First-principles data

## CsNC in Amm2, no. 38
PBEsol results
cell volume V: 147.2 Å³
number of formula units Z: 2
volume per atom: 24.53 Å³

## PtTa2S4Se2 in C2/m, no. 12
BEEF-vdW results
cell volume V: 402.0 Å³
number of atoms in the cell: 18
volume per atom: 22.33 Å³

## Fe6GaBi in P-6m2, no. 187
PBE results
cell volume V: 110.5 Å³
number of formula units Z: 1

## Cu3In2GaO6 in C2/m
PET-OMat-S (machine-learned potential) results
cell volume V: 317.3 Å³
number of formula units Z: 2

## SrPb4S5 in Immm, no. 71
MACE-MPA-0 (machine-learned potential) results
cell volume V: 547.5 Å³
number of formula units Z: 2
volume per atom: 27.38 Å³

## normal spinel magnesium aluminum oxide
r2SCAN+rVV10 results
cell volume V (Z = 8): 525.8 Å³

## Pt5PdCo5Ni in Cm
PBEsol results
cell volume V (Z = 2): 309.3 Å³

## SrPt4In6 in I-42m
r2SCAN results
cell volume V (Z = 2): 496.3 Å³

## ScAgV2O7 in C2
PET-OMat-S (machine-learned potential) results
cell volume V (22 atoms): 315.5 Å³
volume per atom: 14.34 Å³

## Ta3Nb4 in I4/mmm, no. 139
PET-OMAD-S (machine-learned potential) results
cell volume V: 246.3 Å³
number of atoms in the cell: 14

## silver metaborate in C2/c, no. 15
HSE06+D3 results
cell volume V: 196.4 Å³
number of atoms in the cell: 16

## CsKIn2O2 in Cm, no. 8
r2SCAN+D3(BJ) results
cell volume V: 302.5 Å³
number of formula units Z: 2

## MgZnSe2 in P3m1, no. 156
PET-MAD-S 1.6 (machine-learned potential) results
cell volume V (4 atoms): 98.17 Å³

## CsCaP in P4/nmm, no. 129
LAK results
cell volume V: 210.1 Å³
number of atoms in the cell: 6

## Cu24P8OSe16S15 in P1, no. 1
r2SCANh results
cell volume V (Z = 1): 1197 Å³

## rutile iridium dioxide
PBEsol results
cell volume V (Z = 2): 63.06 Å³
volume per atom: 10.51 Å³

## PbMgS2 in I-42d, no. 122
r2SCAN results
cell volume V (Z = 4): 451.4 Å³

## SrBi2ZrO6 in R3
PBEsol results
cell volume V (hexagonal axes): 466.2 Å³
number of atoms in the cell: 30

## Ti2Pt2GeSi in R3m, no. 160
LDA results
cell volume V (hexagonal axes): 298.3 Å³
number of formula units Z: 3
volume per atom: 16.57 Å³

## LuInTa2O8 in Cm, no. 8
PBEsol results
cell volume V: 346.5 Å³
number of formula units Z: 2

## hydrogen in Cmce, no. 64
PET-MAD-S 1.6+D3(BJ) (machine-learned potential) results
cell volume V (8 atoms): 98.37 Å³

## calcium bromide chloride in P21/m, no. 11
r2SCAN+rVV10 results
cell volume V: 181.1 Å³
number of atoms in the cell: 6

## Sc4ON3 in P4/mmm, no. 123
r2SCAN results
cell volume V: 90.00 Å³
number of formula units Z: 1

## fluorite cadmium(II) fluoride
AM05 results
cell volume V: 155.3 Å³
number of formula units Z: 4
volume per atom: 12.94 Å³